Computed values

r2SCAN predicts that trigonal BiClF2 (P-3m1, no. 164) has an atomic volume of 20.1 Å^3/atom.
r2SCAN gives cubic Nd2CuZn (Fm-3m, no. 225) an atomic volume of 23.9 Å^3/atom.
PBE predicts that rhombohedral AlBP2 (R3m, no. 160) (biaxially strained by -1% in the (11-20) plane) has an atomic volume of 16.2 Å^3/atom.
r2SCAN predicts that trigonal Mg7Bi (P-3m1, no. 164) has an atomic volume of 24.2 Å^3/atom.